{"formula": "C₇H₄Cl₂N₄", "sg": "P2₁/c, #14", "xc": "r2SCAN+rVV10", "E above hull [meV/atom]": 359, "crystal binding energy relative to isolated atoms [eV per atom]": 4.93, "density ρ [g/cm3]": 1.77}